chalcopyrite AgAlSe2 [I-42d] | r2SCAN+rVV10 | unit cell volume (Z = 4) 388.5 Å³
Tl2HfSe3 [P21/m] | r2SCAN+rVV10 | unit cell volume 333.1 Å³ | number of formula units Z 2 | volume per atom 27.76 Å³
Hf₂Co₃Be intermetallic [R3̄m] | r²SCAN | unit cell volume (hexagonal axes, Z = 3) 238.3 Å³
MgCd₂STe₂ [Cm] | HSE | unit cell volume 372.5 Å³ | number of atoms in the cell 12
Mg₂Zn₃Se₂O₃ [P1] | MACE-MPA-0 (machine-learned potential) | unit cell volume 162.7 Å³ | number of atoms in the cell 10
SiGe [P6₃mc] | GGA-PBEsol | unit cell volume 171.3 Å³ | number of formula units Z 4 | volume per atom 21.42 Å³
tin dioxide [P2₁] | HSE (remark: doubtful: this method may have relaxed the cell to another structure than the given one) | unit cell volume 285.1 Å³ | number of atoms in the cell 12
Ti₃Te₂Se [R32] | GGA-PBEsol | unit cell volume (hexagonal axes) 344.8 Å³ | number of atoms in the cell 18